DFT-r2SCAN gives V6WMo2 (Fmmm, no. 69) a ratio of absorption cross-section to particle volume for a small sphere suspended in water at wavelengths of 400 to 700 nm of 11 μm²/μm³ and a ratio of absorption cross-section to particle volume for a small sphere suspended in water at wavelengths of 700 to 1350 nm of 4.5 μm²/μm³.
DFT-r2SCAN predicts that Ir6Al2B (Fm-3m, no. 225) has a ratio of absorption cross-section to particle volume for a small sphere suspended in water at wavelengths of 400 to 700 nm of 8.9 μm²/μm³ and a ratio of absorption cross-section to particle volume for a small sphere suspended in water at wavelengths of 700 to 1350 nm of 5.7 μm²/μm³.
DFT-r2SCAN predicts that LaNi3Al9 (R32, no. 155) has a ratio of absorption cross-section to particle volume for a small sphere suspended in water at wavelengths of 400 to 700 nm of 9.4 μm²/μm³ and a ratio of absorption cross-section to particle volume for a small sphere suspended in water at wavelengths of 700 to 1350 nm of 3.8 μm²/μm³.
r2SCAN+rVV10 gives MgPtTe2 (Immm, no. 71) a ratio of absorption cross-section to particle volume for a small sphere suspended in water at wavelengths of 400 to 700 nm of 10 μm²/μm³ and a ratio of absorption cross-section to particle volume for a small sphere suspended in water at wavelengths of 700 to 1350 nm of 0.64 μm²/μm³.
DFT-r2SCAN gives Mg2TiRh4Ga (P4/mmm) a ratio of absorption cross-section to particle volume for a small sphere suspended in water at wavelengths of 400 to 700 nm of 12 μm²/μm³ and a ratio of absorption cross-section to particle volume for a small sphere suspended in water at wavelengths of 700 to 1350 nm of 5.4 μm²/μm³.
DFT-r2SCAN gives Sr2PdPtAl4 (Amm2) a ratio of absorption cross-section to particle volume for a small sphere suspended in water at wavelengths of 400 to 700 nm of 28 μm²/μm³ and a ratio of absorption cross-section to particle volume for a small sphere suspended in water at wavelengths of 700 to 1350 nm of 6.7 μm²/μm³.
DFT-r2SCAN gives Mg2IrPd (Fm-3m, no. 225) a ratio of absorption cross-section to particle volume for a small sphere suspended in water at wavelengths of 400 to 700 nm of 22 μm²/μm³ and a ratio of absorption cross-section to particle volume for a small sphere suspended in water at wavelengths of 700 to 1350 nm of 4.5 μm²/μm³.
DFT-r2SCAN predicts that Sc2PtSe (Cmcm, no. 63) has a ratio of absorption cross-section to particle volume for a small sphere suspended in water at wavelengths of 400 to 700 nm of 15 μm²/μm³ and a ratio of absorption cross-section to particle volume for a small sphere suspended in water at wavelengths of 700 to 1350 nm of 10 μm²/μm³.